Calculated properties

We ran PET-MAD-S 1.6 (machine-learned potential) on pyrite-type PtP2 (space group Pa-3) and found that its volume of the conventional unit cell (12 atoms) is 188.3 Å³ and its volume per atom is 15.69 Å³.

When rock salt MnS is calculated with OFR2, the unit cell volume is 131.6 Å³ and the number of atoms in the cell is 8.

We ran r²SCAN on Nb2 O6 Ta1 (space group #136) and found that its unit cell volume (18 atoms) is 213.8 Å³.

We ran r²SCAN on Sc5Hf3N8 (space group R-3m) and found that its cell volume V (hexagonal axes, 48 atoms) is 548.6 Å³ and its volume per atom is 11.43 Å³.

We ran PET-MAD-S 1.6 (machine-learned potential) on Al3 Zr2 (space group #43) and found that its volume of the unit cell is 742.1 Å³, its number of atoms in the cell is 40 and its volume per atom is 18.55 Å³.

When Sc3Au2Rh (space group P4/mmm) is calculated with PBEsol, the conventional cell volume (6 atoms) is 108.0 Å³ and the volume per atom is 17.99 Å³.

When Se3 Sn1 (space group #1) is calculated with r2SCAN+rVV10, the unit cell volume is 1339 Å³ and the number of atoms in the cell is 48.

When Nb3As (space group P42/n) is calculated with r2SCAN+rVV10, the unit cell volume (Z = 8) is 551.4 Å³.

When Cu1 I1 (space group #164) is calculated with PET-MAD-S 1.6+D3(BJ) (machine-learned potential), the volume of the conventional unit cell is 103.8 Å³ and the number of formula units Z is 2.

We ran r²SCAN on SrIrIn4 (space group Pmma) and found that its unit-cell volume is 290.6 Å³, its number of atoms in the cell is 12 and its volume per atom is 24.22 Å³.

We ran HSE06 on Al2 O1 Y4 (space group #139) and found that its conventional cell volume (14 atoms) is 337.3 Å³.

We ran r2SCAN+U on Li4 Nb2 Ni3 O16 Ti3 (space group #1) and found that its unit cell volume is 301.3 Å³ and its number of formula units Z is 1.